Calculated properties

When Ti3HCl5 [P31m] is calculated with rev-vdW-DF2, the magnetic moment is 0.00 μB/formula unit.

We ran r2SCAN+rVV10 on NaGaSb4 [Pnma] and found that its magnetic moment is 0.00 μB/formula unit.

When LiCa₃AlAs₂Se₂ [P2/m] is calculated with r2SCAN+rVV10, the magnetic moment is 0.00 μB/formula unit.

When Bi4Te2S [R-3m] is calculated with optB86b-vdW, the magnetic moment is 0.00 μB/formula unit.

We ran r2SCAN+rVV10 on Tl2I3Br [I4mm] and found that its magnetic moment is 0.00 μB/formula unit.

When Zn₅Ge₄Ta₂O₁₈ [R3̄] is calculated with r2SCANh, the magnetic moment is 0.00 μB/formula unit.

When Mn₃NiPd₄ [Fmmm] is calculated with r2SCAN, the magnetic moment is 0.00 μB/formula unit.

When EuLi₄P₃ [P4/mmm] is calculated with HSE06 (remark: another spin order may be lower), the magnetic moment is 6.45 μB/formula unit.

When SiTeS₄ [C222₁] is calculated with r2SCAN+rVV10, the magnetic moment is 0.00 μB/formula unit.

When PdSbTe [P2₁3] is calculated with PBEsol, the magnetic moment is 0.00 μB/formula unit.

We ran HSE06 on La₂AgCuO₂Se₂ [Pccm] and found that its magnetic moment is 0.00 μB/formula unit.

When SiB₂O₅ [P3₁21] is calculated with r2SCAN+rVV10, the magnetic moment is 0.00 μB/formula unit.

When HfCo7 [P4/mmm] is calculated with r2SCAN, the magnetic moment is 10.46 μB/formula unit.

We ran r2SCAN on Mg₂Ru₂Si [C2/c] and found that its magnetic moment is 0.00 μB/formula unit.

We ran PBE on GdPt₂Zn [Fm3̄m] and found that its magnetic moment is 0.00 μB/formula unit.

We ran r2SCAN on MgGa2Te4 [I-4] and found that its magnetic moment is 0.00 μB/formula unit.